Formula & Space group & System & experiment & Method & Result \\
\hline
IrCoPbO$_{6}$ & #163 & - & - & PBEsol+DMFT & linear specific heat coefficient γ 16.038 mJ/(mol K²) \\
Nb$_{2}$RuNi & #123 & at the lattice parameters of W$_{2}$RuNi & - & PBEsol+DMFT & linear specific heat coefficient γ 9.032 mJ/(mol K²) \\
ThRhH6 & R-3m & - & - & r²SCAN & E above hull 0.0 meV per atom; cohesive energy E$_{c}$ 3.59 eV/atom; electronic density of states at the Fermi level N(E$_{F}$) 0.25 per eV per atom; unenhanced Sommerfeld coefficient γ 4.64 mJ/(mol K²); density 8.16 g/cc; DFT+SOC formation energy -0.416 eV/atom \\
Ag$_{3}$CuF$_{8}$ & #166 & - & - & r²SCAN & E above hull 0.0 meV per atom; cohesive energy E$_{c}$ 3.10 eV/atom; electronic density of states at the Fermi level N(E$_{F}$) 0.08 per eV per atom; unenhanced Sommerfeld coefficient γ 2.3 mJ/(mol K²); density 5.90 g/cc \\
MgGaAl$_{4}$ & #65 & - & - & r²SCAN & E above hull 68 meV per atom; cohesive energy E$_{c}$ 3.14 eV/atom; electronic density of states at the Fermi level N(E$_{F}$) 0.35 per eV per atom; unenhanced Sommerfeld coefficient γ 4.98 mJ/(mol K²); density 3.31 g/cc \\
In$_{2}$TiO$_{5}$ & #62 & - & - & r2SCAN, quasi-harmonic to first order, at constant pressure, with the electrons' part, if any & r2SCAN-calculated heat capacity Cp at 300 K 156.8 J/(mol K) \\
C$_{10}$H$_{8}$CdN$_{6}$S$_{2}$ & #64 & - & - & r2SCAN+rVV10 & constant-volume heat capacity (Cv, 50 K) 92 J/(mol K); constant-volume heat capacity (Cv, 100 K) 165 J/(mol K); constant-volume heat capacity (Cv, 200 K) 238 J/(mol K); constant-volume heat capacity (Cv, 298 K) 302 J/(mol K); constant-volume heat capacity (Cv, 600 K) 454 J/(mol K); constant-volume heat capacity (Cv, 1000 K) 548 J/(mol K) \\
RuSi & #62 & - & RuSi (cubic): density = 8.246 g/cm³ & r²SCAN & E above hull 83 meV per atom; cohesive energy E$_{c}$ 6.06 eV/atom; electronic density of states at the Fermi level N(E$_{F}$) 0.64 per eV per atom; unenhanced Sommerfeld coefficient γ 3.02 mJ/(mol K²); density 7.99 g/cc \\